First-principles data

[r2SCAN with HSE06 band edges] Ca2MgWO6 in P21/c, W on Mg's site: N_unpaired (q = -2) = 0.00
[r2SCAN+rVV10] Ba3Ag2Zn2P4 in P-3m1: mean Ba Bader volume = 26.1 Å3, mean Ag Bader volume = 21.9 Å3, mean Zn Bader volume = 16.2 Å3, mean P Bader volume = 28.0 Å3
[r2SCAN meta-GGA] CuRuZr2 in #123: colour parameter L* = 78, redness (a*) = 1, b* = 6, chroma C* = 6
[PET-OMat-S+D3(BJ) (machine-learned potential)] GaIn4N5 in #44: lowest zone-center optical phonon frequency (negative if imaginary) = 78.76 cm-1